First-principles data

We ran DFT (PBE) on MgVO(PO<sub>4</sub>) in C2/c, monoclinic and found that its largest atomic moment is 1.46 μB, its magnetisation is 0.26 T and its lead of parallel spins over the best other order is 4 meV per magnetic atom.
We ran HSE06 hybrid DFT on KAlF4 in Amm2 and found that its calculated least direct gap is 9.64 eV.
We ran phonons alone in r²SCAN, at 300 K on ScPd<sub>3</sub>H in Pm-3m, cubic and found that its mean free path of electrons at 300 K in r2SCAN is 21.9 nm.
We ran r²SCAN+rVV10 on CsHgBr<sub>2</sub>Cl in P4/mbm, tetragonal and found that its formation energy is -1.3 eV per atom.
When SrPbSe2 in R-3m is calculated with DFT (PBEsol), the lowest optical phonon at the zone centre (negative if imaginary) is 56.11 cm⁻¹.
We ran r2SCAN meta-GGA on Na<sub>3</sub>CoO<sub>3</sub> in P-1, triclinic and found that its density is 3.08 g/cm³, its energy above competing phases is -9 meV/atom and its cohesive energy is 3.85 eV/atom.
We ran PBE+D3(BJ) on a sheet of alpha-TiNI in Pmmn (2 layers) and found that its cleavage energy is 0.3 J/m².
We ran r2SCAN meta-GGA on La3Sn2Si in Cmcm and found that its formation energy is -0.8 eV per atom.
When AgCuF5 in C2/c is calculated with HSE06 hybrid DFT, the calculated least direct gap is 2.21 eV.
We ran r²SCAN+rVV10 on ThP2 in Pnma and found that its calculated band gap is 0.0 eV.
We ran r2SCAN meta-GGA on AlB2-type yttrium diboride and found that its lowest optical phonon at the zone centre (negative if imaginary) is 351.7 cm⁻¹, its resistivity from phonons at 300 K (in the basal plane) is 14.17 μΩ cm, its resistivity from phonons at 300 K (along c) is 15.66 μΩ cm, its electron-phonon coupling constant λ is 0.414 and its electrons' mean free path at 300 K is 9.725 nm. When it is measured, the resistivity is 39 μΩ cm (AlB2 type, single crystal, in the basal plane) and the resistivity is 39 μΩ cm (298 K).
We ran HSE06@PBE on Ca3NSb in Pm-3m and found that its calculated band gap is 1.3 eV.
We ran r2SCAN meta-GGA on TaAl<sub>3</sub> (tantalum trialuminide) in I4/mmm, tetragonal (at the lattice parameters of HfAl<sub>3</sub>) and found that its density of states within about 0.2 eV of the Fermi level is 0.154 states/eV per atom, its mean Fermi velocity is 3.622 10⁵ m/s, its Drude plasma energy (mean over directions) is 1.938 eV, its Drude plasma energy (in the basal plane) is 1.841 eV, its resistivity times mean free path, ρλ (mean over directions) is 51.17 10⁻¹⁶ Ω m² and its resistivity times mean free path, ρλ (in the basal plane) is 58.90 10⁻¹⁶ Ω m².
When Hf<sub>5</sub>Nb<sub>3</sub>Te<sub>4</sub> in P4mm, tetragonal is calculated with r²SCAN+D4, the density is 9.78 g/cm³, the energy above competing phases is 34 meV/atom and the states at Fermi level is 0.74 per eV per atom.
We ran r2SCAN meta-GGA on Ca<sub>2</sub>Al<sub>3</sub>Si in P-6m2, hexagonal and found that its formation energy is -0.3 eV per atom.
We ran r2SCAN meta-GGA on RbMg<sub>2</sub>PS in I4mm, tetragonal and found that its volume is 26 Å³ per atom.
When LiN<sub>3</sub> (lithium azide) in R-3m, rhombohedral is calculated with AM05, the calculated smallest direct gap is 4.246 eV.
We ran PET-OMAD-S+D3(BJ) (machine-learned potential) on a two-dimensional (2D) nanosheet of WMoS<sub>2</sub>Se<sub>2</sub> in Cm, monoclinic (1-layer) and found that its cleavage energy is 0.9 J/m².
When Cr<sub>8</sub>Al<sub>3</sub>B<sub>6</sub> in Cmmm, orthorhombic is calculated with r2SCAN meta-GGA, the formation energy is -0.3 eV per atom.
We ran PBE0@PBE on Cd<sub>3</sub>ZnSSe<sub>3</sub> in Pm, monoclinic (+0.8% (001) biaxial strain) and found that its calculated smallest direct gap is 2.167 eV.
We ran r2SCAN meta-GGA on CaHgO<sub>2</sub> in R-3m, rhombohedral and found that its calculated least direct gap is 3.32 eV.
We ran DFT (PBE) on Bi substituting for Ir (site 1 of 2) in WIr3O8 in Immm (1 in 6) and found that its density of states within about 0.4 eV of the Fermi level is 0.416 states/eV per atom.
We ran r2SCAN meta-GGA on K<sub>2</sub>PdO<sub>2</sub> in Immm, orthorhombic and found that its density is 4.48 g/cm³ and its energy above competing phases is -75 meV/atom. Experimentally, it has a density of 4.44 g/cm³ (X-ray density, X-ray diffraction).
We ran r2SCAN meta-GGA on LaY<sub>3</sub>O<sub>6</sub> in R3, rhombohedral and found that its density is 5.48 g/cm³, its energy above competing phases is 50 meV/atom and its cohesive energy is 7.11 eV/atom.
We ran MACE-MPA-0 (machine-learned potential) on RbN2 in I4/mmm (on the lattice of RbO2) and found that its elastic constant C44 is 3.89 GPa and its Poisson's ratio (Hill average) is 0.347.
We ran RPBE against the same structure on BaSi<sub>2</sub> (barium silicide) in P6/mmm, hexagonal (compare: structure) and found that its energy in RPBE above the lower structure in its try's report is 68 meV per atom.
We ran r2SCAN meta-GGA on MoMnP in P-62m, hexagonal and found that its formation energy is -0.5 eV per atom.
We ran PBE+D4 on the (11-20) face of KO<sub>3</sub>Br in R3m, rhombohedral (14.8 Å slab) and found that its calculated band gap is 3.6 eV.
When a two-dimensional (2D) nanosheet of SnBiSbS<sub>4</sub> in R3m, rhombohedral (1-layer) is calculated with rev-vdW-DF2, the cleavage energy is 0.3 J/m².
When Ti2NbVN4 in Cmmm is calculated with r2SCAN meta-GGA, the volume is 10 Å³ per atom.
When Mg<sub>2</sub>Cd<sub>4</sub>Te<sub>5</sub>S in Cm, monoclinic is calculated with r2SCAN meta-GGA, the formation energy is -0.8 eV per atom.
We ran DFT (PBE) on GdTiSi2 in Pmn21 and found that its density is 5.88 g/cm³, its energy above competing phases is 97 meV/atom, its cohesive energy is 5.22 eV/atom and its states at Fermi level is 0.64 per eV per atom.